Calculated properties

When InMoOF2 (P4/mmm) is calculated with r2SCAN+U, the ratio of bulk modulus to shear modulus is 2.67, the P-wave velocity VP is 5.30 km/s, the transverse acoustic velocity is 2.65 km/s, the mean sound speed is 2.97 km/s, the ΘD is 359 K and the minimum lattice contribution to the thermal conductivity is 0.97 W/m·K.

When a TlErS₂ (0001)/tetragonal PbTiO₃ (100) junction is calculated with r2SCAN+rVV10, the work of separation is 0.272 J/m², the shortest nearest-neighbor distance across the interface is 2.95 angstrom and the interface dipole potential step ΔV is -0.384 eV.

We ran DFT (r2SCAN) on RhAgGeS₄ (Imma) and found that its √⟨u²⟩ per Cartesian component for Ag at 298 K is 0.107 angstrom, its √⟨u²⟩ per Cartesian component for Rh at 298 K is 0.065 angstrom, its √⟨u²⟩ per Cartesian component for Ge at 298 K is 0.083 angstrom and its √⟨u²⟩ per Cartesian component for S at 298 K is 0.078 angstrom.

When nickel-vacancy-assisted migration of nickel-site germanium in fluorite-type NiSi₂ (Fm3̄m) is calculated with DFT (r2SCAN) (remark: In r2SCAN the search met a form with two or more host atoms on other elements' sites, 3.1 eV under the path's top), the 3D migration energy barrier Em is 3.33 eV and the energy of the highest-lying transition state in which the impurity atom moves is 0.85 eV.

We ran DFT (r2SCAN) on Nb₂YbBa₃O₉ (P3̄m1) and found that its worst-axis resistivity scaling figure of merit ρ0 × λ is 65.3 ×10⁻¹⁶ Ω m² and its spin polarisation of the current is -52 %.

When Zr₈C₃O₂ (C2/m) is calculated with DFT (r2SCAN), the mean atomic volume is 15.4 Å³/atom.

We ran r2SCAN+rVV10 on C₁₆H₁₆CuO₄ (P1̄) and found that its m*_DOS (electrons) is 13 m_0, its effective density of states for electrons at T = 300 K is 1.1e+21 cm⁻³, its spacing of the two lowest conduction bands in the spin channel of the CBM is 0.00 eV, its energy offset to the CBM of the other spin channel is 0.82 eV, its mh is 10 m_0 and its valence band DOS mass is 5.5 m_0.

When antimony substituting for molybdenum in orthorhombic MoO₃ is calculated with hybrid DFT (HSE06), the E(+3/+2) - E_VBM is 0.59 eV and the E_CBM - E(+3/+2) is 2.96 eV.

We ran DFT (r2SCAN) on VBAsO (P4/nmm) (remark: elastically unstable) and found that its density ρ is 4.63 g/cm^3.

We ran hybrid DFT (HSE06) on ZrCa₆O₈ (Fm3̄m) and found that its net spin moment is 0.00 Bohr magnetons per atom.

When F-43m TiPtSn(110) on I-42d CuGaSe2(110) is calculated with r2SCAN+rVV10 with HSE06 band edges, the VBO (TiPtSn relative to CuGaSe₂) is 0.263 eV and the CBO (TiPtSn relative to CuGaSe₂) is 0.105 eV.

We ran PET-OMat-S (machine-learned potential) on In₃Ag₄Cu (P6̄m2) and found that its mean atomic volume is 20.5 Å³/atom.

When Al₂Pt₅Pd₅ (C2/m) is calculated with DFT (r2SCAN), the bulk modulus K is 213 GPa.

When MgFeTiO4 (P4122) is calculated with r2SCAN+U, the modulus of rigidity (G) is 65.5 GPa, the Young's modulus is 173 GPa, the ν is 0.32, the density ρ is 4.17 g/cm^3, the bulk modulus is 163 GPa and the Ranganathan–Ostoja-Starzewski anisotropy index is 0.92.

We ran r2SCAN + SOC on Na₂KH₃ (P3̄m1) and found that its electronic band gap at the r2SCAN+SOC level is 3.98 eV.

When Bi₂CaO₄ (Cm) is calculated with DFT (r2SCAN), the ΔHf is -1.76 eV atom⁻¹.

We ran r2SCAN + SOC on Ga₄ZnAs₄S (R3m) and found that its valence-band spin splitting Δv is 0.00 meV, its conduction band spin-splitting energy is 0.00 meV and its k-linear conduction-band spin-splitting coefficient is 0.11 eV Å.

We ran hybrid DFT (HSE06) on CrLiPO₄ (P2₁/m) and found that its magnitude of the largest Cr magnetic moment within atomic spheres is 3.12 μ_B.

We ran PET-OMAD-S (machine-learned potential) on RhCa₂ (Fm3̄m) and found that its ΔHf is -0.19 eV atom⁻¹.

We ran DFT (r2SCAN) on NbHf₂C₃ (P3̄m1) and found that its mean atomic volume is 12.0 Å³/atom.

When Sr2GaZrS5 (Cmc21) is calculated with DFT (r2SCAN) (remark: metallic, and in good metals electrons carry most of the heat), the ratio of bulk modulus to shear modulus is 1.89, the P-wave velocity VP is 4.71 km/s, the transverse acoustic velocity is 2.62 km/s, the mean sound speed is 2.92 km/s, the ΘD is 305 K and the minimum lattice contribution to the thermal conductivity is 0.68 W/m·K.

We ran DFT (r2SCAN) on Zr₄AuN₃ (P6₃/mmc) and found that its absorption cross section per unit volume of a small sphere in water from 400 to 700 nm is 29 μm²/μm³ and its absorption cross section per unit volume of a small sphere in water from 700 to 1350 nm is 3.8 μm²/μm³.

We ran r2SCAN+U on V₃Sr₂O₈ (C2/m) and found that its ΔHf is -2.81 eV atom⁻¹.

We ran PET-OMat-S (machine-learned potential) on AgMg₂Eu (Cmcm) and found that its mean atomic volume is 25.7 Å³/atom.